Crystal & Space group & Functional & Result \\
\hline
Fe$_{2}$VO$_{5}$F & Cc, monoclinic & r2SCAN+U & conventional cell volume 751.0 Å³; number of formula units Z 8 \\
SrCaHgSn & I-4m2 & PET-MAD-S 1.6 (machine-learned potential) & volume of the conventional unit cell 239.6 Å³; number of formula units Z 2 \\